Simulation summary

| formula | symmetry | case | functional | remark | mask's difference in best focus between two pitches [nm] | thickness for an optical density of 3 at 193 nm [nm] | contrast of the mask's dense lines [%] | film's refractive index n at 193 nm | film's extinction coefficient k at 193 nm |
|---|---|---|---|---|---|---|---|---|---|
| ZnRuO4 | P2/c | gap: HSE06 | an index that was given by hand | with an index that was given by hand | 8.8 | 117 | 100 | 1.82 | 0.91 |